DFT results

Q: What does r2SCAN+rVV10 give for La2CuTe4 (P21)?
A: The unit cell volume (Z = 2) is 427.1 Å³.